## CeVO4F (C2/m)
r2SCAN meta-GGA results
average volume per atom: 16 A^3/atom

## B3N2P (R32)
r2SCAN+rVV10 results
direction-averaged hole mass m$_{h}$ (harmonic mean): 0.855 m0

## tetragonal Ca$_{2}$MgAu$_{4}$Ga$_{3}$ (P$\bar{4}$m2)
r2SCAN meta-GGA results
average volume per atom: 21 A^3/atom

## rhombohedral TlErTe$_{2}$ (R$\bar{3}$m), at 300 K
r2SCAN+rVV10 results
lattice thermal conductivity (k$_{L}$): 1.3 W/m·K
monoisotopic lattice thermal conductivity: 1.3 W/m·K
lattice thermal conductivity κ$_{L}$ for 100 nm grains: 1.0 W/m·K
lattice component of thermal diffusivity: 1.1 mm²/s
volumetric specific heat at constant volume: 1.22 MJ/(m³ K)
heat-capacity-weighted anharmonic linewidth-to-frequency ratio in percent: 3.1

## triclinic Ag$_{10}$Si$_{3}$S$_{11}$ (P$\bar{1}$), H interstitial ($\mathrm{H_{i}}$), in the growth that favours it most
r2SCAN with HSE06 band edges results
ΔE$_{f}$(q = +1) with the Fermi energy at the VBM: 0.44 eV
ΔE$_{f}$(q = -1) with the Fermi energy at the VBM: 2.90 eV

## SrYCoO4 (P1)
r2SCAN+U results
formation energy relative to the convex hull: 54 meV per atom
density: 5.99 g/cm³

## hexagonal Sm$_{3}$NiGaS$_{7}$ (P6$_{3}$)
r2SCAN meta-GGA results
bulk modulus: 65 GPa

## Ca(111) coating on Al-ended V$_{2}$AlC(0001)
r2SCAN+rVV10 results
work of separation (WoS): 1.79 J/m²
W$_{ad}$ (capped at 2γ_metal): 1.12 J/m²
Young's contact angle: 0 °
equilibrium interface separation d$_{eq}$: 2.58 angstrom

## rhombohedral ZnAlPSe (R3m), vacancy on the Se sublattice ($\mathrm{V_{Se}}$)
r2SCAN with HSE06 band edges results
remark: further charges may be stable
photoluminescence linewidth at 300 K for recombination of a conduction-band electron with the defect in charge state +2: 0.42 eV

## orthorhombic Bi$_{4}$O$_{4}$Se$_{3}$ (Amm2), mobile holes (h⁺)
HSE06 + SOC results
Seebeck coefficient (1e+18 cm⁻³ doping, 300 K): 505 μV K⁻¹
Seebeck coefficient (1e+19 cm⁻³ doping, 300 K): 308 μV K⁻¹
Seebeck coefficient (1e+20 cm⁻³ doping, 300 K): 122 μV K⁻¹
Seebeck coefficient (1e+21 cm⁻³ doping, 300 K): 10 μV K⁻¹

## orthorhombic Ba$_{2}$MoN$_{3}$ (Cmce)
r2SCAN meta-GGA results
⟨V$_{Bader}$⟩(Ba): 26.1 Å^3
⟨V$_{Bader}$⟩(Mo): 12.7 Å^3
⟨V$_{Bader}$⟩(N): 17.8 Å^3

## tetragonal CsLi$_{2}$I$_{3}$ (P$\bar{4}$m2)
HSE06 hybrid DFT results
theoretical band gap E$_{g}$: 5.2 eV